First-principles data

Ga4La2NiPt3 [P-4m2], point defect Ni_{Pt}⁰ (4-fold site), pure-element reservoirs, 30-atom supercell / r²SCAN+rVV10 / formation energy 1.12 eV
FeTa6V [I4/mmm], point defect v_{Fe}⁰, pure-element reservoirs, 32-atom supercell / PET-OMat-S (machine-learned potential) / formation energy 2.97 eV
Ge2Si5Sn [Pmm2], point defect V_{Si}⁰ (next to 2 Ge and 2 Si), pure-element reservoirs, 32-atom supercell / HSE06 (remark: doubtful: it includes the strain energy of another functional's geometry) / formation energy 3.54 eV
MnO4SnZn [P4_122], point defect V_{Mn}⁰, Mn-rich limit / r²SCAN+U / formation energy 3.43 eV
Ba3NiO9Sb2 [P-3m1], point defect V_{Sb}⁰, pure-element reservoirs, 30-atom supercell / r²SCAN+rVV10 (remark: doubtful: it includes the strain energy of another functional's geometry) / formation energy 9.27 eV
AsCa2Cu2Sb [P-6m2], point defect As_{i}⁰, pure-element reservoirs, 24-atom supercell / r2SCAN / formation energy 1.61 eV
Ba4Ni [Fdd2], point defect H_{i}⁰, 30-site supercell, μ_Ni at the Ni-rich limit / PBEsol / formation energy -0.65 eV
Mg2Au [Pnma], neutral Mg-on-Au antisite, 24-atom cell, Au-rich / PBEsol / formation energy 2.57 eV